orthorhombic Mn$_{2}$Mo$_{2}$Cr$_{3}$Ru (space group Pmmm, no. 47) by DFT (PBEsol) (remark: doubtful) -> longitudinal sound velocity v$_{l}$ (polycrystalline) 6.136 km/s, polycrystalline transverse sound velocity 3.424 km/s, Debye temperature Θ$_{D}$ from the average sound velocity 486.4 K
cubic Sr$_{2}$RuNbO$_{6}$ (space group Fm$\bar{3}$m, no. 225) by SevenNet-l3i5 (machine-learned potential) -> longitudinal sound velocity v$_{l}$ (polycrystalline) 6.615 km/s, polycrystalline transverse sound velocity 3.310 km/s, Debye temperature Θ$_{D}$ from the average sound velocity 468.4 K
orthorhombic NiSbO$_{2}$ (space group C222$_{1}$, no. 20) by DFT (PBEsol) -> longitudinal sound velocity v$_{l}$ (polycrystalline) 4.460 km/s, polycrystalline transverse sound velocity 2.300 km/s, Debye temperature Θ$_{D}$ from the average sound velocity 323.6 K
tetragonal Cs$_{2}$Na$_{2}$Mg$_{4}$As$_{3}$P (space group I4mm, no. 107) by DFT (PBEsol) -> longitudinal sound velocity v$_{l}$ (polycrystalline) 3.382 km/s, polycrystalline transverse sound velocity 1.904 km/s, Debye temperature Θ$_{D}$ from the average sound velocity 208.2 K
cubic calcium hexaboride (CaB$_{6}$) (space group Pm$\bar{3}$m, no. 221) by PET-OMat-S (machine-learned potential) -> longitudinal sound velocity v$_{l}$ (polycrystalline) 9.908 km/s, polycrystalline transverse sound velocity 5.707 km/s, Debye temperature Θ$_{D}$ from the average sound velocity 870.6 K [observed: Debye temperature 1085 K]
tetragonal RuIrGa$_{2}$ (space group P4/mmm, no. 123) by DFT (PBEsol) -> longitudinal sound velocity v$_{l}$ (polycrystalline) 5.353 km/s, polycrystalline transverse sound velocity 2.825 km/s, Debye temperature Θ$_{D}$ from the average sound velocity 394.6 K
cubic Hf$_{3}$Sn (space group Pm$\bar{3}$n, no. 223) by PET-OMat-S (machine-learned potential) -> longitudinal sound velocity v$_{l}$ (polycrystalline) 3.463 km/s, polycrystalline transverse sound velocity 1.630 km/s, Debye temperature Θ$_{D}$ from the average sound velocity 195.4 K
tetragonal GaMnIr$_{2}$ (space group P4/mmm, no. 123) by r2SCAN meta-GGA -> longitudinal sound velocity v$_{l}$ (polycrystalline) 4.851 km/s, polycrystalline transverse sound velocity 2.422 km/s, Debye temperature Θ$_{D}$ from the average sound velocity 336.8 K
cubic MnRhCoGa (space group F$\bar{4}$3m, no. 216) by MACE-MPA-0 (machine-learned potential) -> longitudinal sound velocity v$_{l}$ (polycrystalline) 5.640 km/s, polycrystalline transverse sound velocity 2.956 km/s, Debye temperature Θ$_{D}$ from the average sound velocity 417.9 K
KRbLaYTeS3 (space group Pm) by HISS -> longitudinal sound velocity v$_{l}$ (polycrystalline) 4.127 km/s, polycrystalline transverse sound velocity 2.376 km/s, Debye temperature Θ$_{D}$ from the average sound velocity 250.5 K
Lu2RuIr (space group Fm-3m), on the lattice of Sc2RuIr by MACE-MPA-0 (machine-learned potential) -> longitudinal sound velocity v$_{l}$ (polycrystalline) 4.685 km/s, polycrystalline transverse sound velocity 2.440 km/s, Debye temperature Θ$_{D}$ from the average sound velocity 318.6 K
cubic YTaAl$_{4}$ (space group F$\bar{4}$3m, no. 216) by PET-MAD-S 1.6 (machine-learned potential) -> longitudinal sound velocity v$_{l}$ (polycrystalline) 5.939 km/s, polycrystalline transverse sound velocity 3.599 km/s, Debye temperature Θ$_{D}$ from the average sound velocity 456.8 K
Ti5Co6Zn (space group Immm) by r2SCAN meta-GGA -> longitudinal sound velocity v$_{l}$ (polycrystalline) 6.413 km/s, polycrystalline transverse sound velocity 3.661 km/s, Debye temperature Θ$_{D}$ from the average sound velocity 515.7 K
monoclinic YCuSnSeS$_{2}$ (space group Cc, no. 9) by r2SCAN meta-GGA -> longitudinal sound velocity v$_{l}$ (polycrystalline) 3.889 km/s, polycrystalline transverse sound velocity 2.213 km/s, Debye temperature Θ$_{D}$ from the average sound velocity 258.6 K